formula  symmetry  functional  remark  computed direct band gap [eV]
Na2CeNdSe4  P2/m  HSE06  4f levels left out  2.66